Calculated properties

| Formula | Space group | Method | Result |
|---|---|---|---|
| TaMo2N3 | R32 | HSE06 | unit cell volume (hexagonal axes, Z = 3) 182.5 Å³ |
| Ca4 Mg1 Te5 | Immm, orthorhombic | LDA | unit cell volume (Z = 2) 589.1 Å³ |